{"formula": "CaI2", "sg": "Pnma", "xc": "r2SCAN", "conventional cell volume [Å³]": 508.3, "number of formula units Z": 4, "volume per atom [Å³]": 42.36}
{"formula": "Sn4SSe2Te", "sg": "Pmm2", "xc": "WC", "conventional cell volume [Å³]": 220.8, "number of atoms in the cell": 8}
{"formula": "Cl₃IrLaY₂", "sg": "P2₁/m", "xc": "r2SCAN", "conventional cell volume (Z = 2) [Å³]": 404.0}
{"formula": "GaSb", "sg": "P4/mmm", "xc": "PBEsol", "conventional cell volume (Z = 2) [Å³]": 99.20, "volume per atom [Å³]": 24.80}
{"formula": "MgTe", "sg": "Fm-3m", "xc": "r2SCAN", "conventional cell volume (Z = 4) [Å³]": 210.0, "volume per atom [Å³]": 26.25}
{"formula": "Ru₃Sc₂Si₃Ti", "sg": "Amm2", "xc": "PBEsol", "conventional cell volume [Å³]": 263.7, "number of atoms in the cell": 18}
{"formula": "θ-Ni2Si", "sg": "P63/mmc", "xc": "r2SCAN", "conventional cell volume [Å³]": 63.88, "number of atoms in the cell": 6, "volume per atom [Å³]": 10.65}
{"formula": "ZrV2B6", "sg": "P6/mmm", "xc": "PBEsol", "conventional cell volume (Z = 1) [Å³]": 76.85}
{"formula": "RbScSe₂", "sg": "R-3m", "xc": "SevenNet-l3i5 (machine-learned potential)", "conventional cell volume (hexagonal axes, 12 atoms) [Å³]": 334.8, "volume per atom [Å³]": 27.90}
{"formula": "SnW₃", "sg": "Pm-3n", "xc": "r2SCAN", "conventional cell volume (Z = 2) [Å³]": 134.0}
{"formula": "CoCsLaO₄", "sg": "P2₁/m", "xc": "r2SCAN+U", "conventional cell volume (14 atoms) [Å³]": 276.8}
{"formula": "La2PtZn", "sg": "Amm2", "xc": "PBEsol", "conventional cell volume [Å³]": 201.4, "number of formula units Z": 2, "volume per atom [Å³]": 25.18}